First-principles data

MgGeZnO3 (P3m1) by MACE-MPA-0 (machine-learned potential) => unit cell volume 81.42 Å³, number of atoms in the cell 6, volume per atom 13.57 Å³
YPdSn (F-43m) by r2SCAN+rVV10 => unit cell volume (Z = 4) 286.7 Å³
Li4HgN2 (R-3m) by SevenNet-0 (machine-learned potential) => cell volume V (hexagonal axes) 246.9 Å³, number of atoms in the cell 21
monoclinic CoNi₃Si₄ (#6) by SevenNet-l3i5 (machine-learned potential) => cell volume V (8 atoms) 96.46 Å³
triclinic CdHgV₂O₆ (#1) by PET-OMat-S (machine-learned potential) => unit cell volume 195.2 Å³, number of formula units Z 1
monoclinic BaLaMgRuO₆ (#7) by r²SCAN => cell volume (20 atoms) 254.0 Å³
bct Si (#139) by r²SCAN => unit cell volume 170.1 Å³, number of atoms in the cell 8
orthorhombic RbSc₂Br₇ (#65) by r²SCAN => volume of the unit cell (20 atoms) 636.5 Å³
TiRuCoGa (F-43m) by r²SCAN => unit-cell volume (16 atoms) 207.6 Å³, volume per atom 12.97 Å³
monoclinic Cs₂Ac₂PuO₆ (#12) by r²SCAN => cell volume 516.1 Å³, number of formula units Z 2, volume per atom 23.46 Å³
tetragonal PbCaTi₂O₆ (#123) by PBE => volume of the conventional unit cell 121.0 Å³, number of atoms in the cell 10
Sb2O5 (I4/mmm) by PBE => volume of the unit cell 263.2 Å³, number of formula units Z 2
SrCa3O4 (Pm-3m) by WC => volume of the conventional unit cell 116.3 Å³, number of atoms in the cell 8
tetragonal Gd₂Y₂O₄TeF₂ (#139) by HSE06 => unit cell volume (Z = 2) 357.1 Å³
tetragonal FrLiHgS₂ (#119) by r²SCAN => volume of the conventional unit cell (Z = 2) 267.5 Å³
tetragonal Ba₂SrCaTi₄O₁₂ (#139) by BLYP => volume of the unit cell 513.6 Å³, number of formula units Z 2, volume per atom 12.84 Å³